Calculated properties

When orthorhombic ZnCu2Au (Pmm2, no. 25) is calculated with r2SCAN meta-GGA, the volume is 13.5 A^3/atom.
We ran HSE06 hybrid DFT on rhombohedral Cu2Li3Br6 (R-3m, no. 166) and found that its calculated bandgap E_g for a single spin orientation is 4.70 eV.
We ran r2SCAN meta-GGA on tetragonal GaZn2La5 (I4/mcm, no. 140) and found that its ρλ figure of merit along the worst transport axis is 51.9 ×10⁻¹⁶ Ω m² and its spin polarization of the current is -6 %.
We ran LAK on hexagonal Ga3Pr3Ge2O10S3 (P-62c, no. 190) and found that its formation energy per atom is -2.40 eV/atom.
When MgYLa2O (P4/mmm) is calculated with MACE-MPA-0 (machine-learned potential), the Hill shear modulus is 31.00 GPa, the modulus of elasticity (Hill average) is 78.04 GPa, the C11 is 86.84 GPa, the C12 is 21.13 GPa, the C13 is 44.88 GPa and the C33 is 101.3 GPa.
We ran r2SCAN meta-GGA on trigonal Ta2LaBa3O9 (P-3m1, no. 164) and found that its volume is 15.5 A^3/atom.
When hexagonal ZnAuTa4C2 (P-6m2, no. 187) is calculated with r2SCAN meta-GGA, the V_zz at the Zn nucleus is -8.62 ×10²¹ V/m², the asymmetry parameter η of the Zn EFG tensor is 0.00, the unsigned quadrupole coupling constant (QCC) of Zn is 25.4 MHz, the highest Zn NQR frequency is 7.63 MHz and the asymmetry parameter η of the C EFG tensor is 0.00.
When O vacancy in PdSeO3 (P21/m) (site 4f at 0.3 0.54 0.29, in equilibrium with the phases into which the crystal would decompose) is calculated with r²SCAN+rVV10 with HSE06 band edges, the defect formation energy at mid-gap is 0.88 eV.
We ran r²SCAN+U on LiYCu2O4 (I4/mmm) and found that its maximum atomic magnetic moment μ_max is 0.55 Bohr magnetons and its J_s is 0.00 T.
When monoclinic silver(II) oxide is calculated with r2SCAN meta-GGA, the elastic constant C11 is 101 GPa, the elastic constant C12 is 71.0 GPa, the elastic constant C13 is 61.7 GPa, the elastic constant C22 is 76.6 GPa, the elastic constant C23 is 60.3 GPa and the elastic constant C33 is 140 GPa.
We ran r2SCAN meta-GGA on tetragonal Al4La (I4/mmm, no. 139) and found that its thermal pressure coefficient along the a axis at room temperature is 3.1 MPa/K, its thermal pressure coefficient along the b axis at room temperature is 3.1 MPa/K and its thermal pressure slope ∂P_th/∂T along c at room temperature is 2.5 MPa/K.
We ran DFT (PBEsol) on W2Si (P-31m) and found that its volume is 17.5 A^3/atom.
We ran SOGGA11 on CoCrCl6 (R-3) and found that its volume is 24.2 A^3/atom.
When rhombohedral Ba8PN3Br4 (R-3m, no. 166) is calculated with r²SCAN+rVV10, the ⟨V_Bader⟩(Ba) is 28.3 Å^3, the ⟨V_Bader⟩(P) is 37.3 Å^3, the ⟨V_Bader⟩(N) is 23.3 Å^3 and the ⟨V_Bader⟩(Br) is 40.2 Å^3.
When PbBi2SnO6 (R3) is calculated with r2SCAN meta-GGA, the softest optical mode frequency at q = 0 (negative if unstable) is 69.95 cm⁻¹.
When WNiP2 (P63/mmc) is calculated with PBEsol + SOC, the ρ(300 K) is 24.0 micro-ohm cm.
When a film of Nb3Os on 6H-SiC(000-1) is calculated with r2SCAN meta-GGA, the energy per unit interface area is 1.71 J m⁻².
When rhombohedral AlPdCa2 (R3m, no. 160) is calculated with r²SCAN+rVV10, the imaginary part of the interband dielectric function at 0.5 eV is 68, the imaginary part of the interband dielectric function at 0.75 eV is 16, the imaginary part of the interband dielectric function at 1 eV is 11, the imaginary part of the interband dielectric function at 1.25 eV is 14, the imaginary part of the interband dielectric function at 1.5 eV is 8.2 and the imaginary part of the interband dielectric function at 2 eV is 3.9.
We ran r²SCAN+U shifted to the HSE06 gap on CoFeGe2O6 (C2/c) and found that its calculated absorption threshold measured from the band-gap energy is 1.10 eV, its energy at which direct absorption first reaches 10 per micrometre is 4.66 eV, its direct contribution to the absorption coefficient at 589 nm is 0.081 per μm and its ideal solar cell efficiency η (thickness L = 0.5 μm, direct absorption) is 5.6 %.
We ran r2SCAN meta-GGA on rhombohedral In3MgCa3Sr (R3m, no. 160) (R3m order with 50% unlike pairs) and found that its density of states N(E) averaged over approximately E_F ± 0.4 eV is 0.489 states/eV per atom.
When orthorhombic FeYSr2O5 (Cmc21, no. 36) is calculated with r²SCAN+U, the largest spin magnetic moment in an atom-centered sphere is 3.72 Bohr magnetons and the min E(other magnetic orders) − min E(altermagnetic orders) is -80 meV per magnetic atom.
We ran r2SCAN meta-GGA on orthorhombic Rh6CoCr5 (Immm, no. 71) and found that its V_zz at the Co nucleus is 0.43 ×10²¹ V/m², its asymmetry parameter η of the Co EFG tensor is 0.99, its unsigned quadrupole coupling constant (QCC) of Co is 4.42 MHz and its highest Co NQR frequency is 0.847 MHz.
When tetragonal CuHfGeSi (P4/nmm, no. 129) is calculated with HSE06 hybrid DFT, the softest optical mode frequency at q = 0 (negative if unstable) is 100.8 cm⁻¹.
When tetragonal Al3In2PAs4 (I-4m2, no. 119) (at 8 GPa) is calculated with r²SCAN+D3(BJ), the volume is 22.0 A^3/atom.